With r2SCAN, we obtain for AgCaScF6 (P3, #143) a cell volume V of 105.1 Å³ and a number of formula units Z of 1.